Simulation summary

RhAs3 in Im-3
functional: BLYP
effective isotropic shear modulus μ: 65.7 GPa
orientation-averaged Young's modulus: 160 GPa
isotropic transverse contraction ratio: 0.220
c11: 188 GPa
c12: 48.8 GPa
c13: 48.8 GPa